formula, space group, case, functional, longitudinal modulus used as AMSET input [GPa]
TaZr2Sr2NaN6, C2/m, "temperature: 300, bands: hse06, carriers: electrons, doping: 19", strained cells' stresses (r2SCAN), 314
La2Sr2O5, Cmce, "temperature: 300, carriers: electrons, doping: 19", DFT (r2SCAN), 172
1T-SnSe2, -, "temperature: 600, carriers: holes, doping: 19", strained cells' stresses (r2SCAN+rVV10), 59
Ag3Au3Nb2Te8, R3m, "temperature: 300, bands: hse06, carriers: holes, doping: 19", strained cells' stresses (r2SCAN+rVV10), 47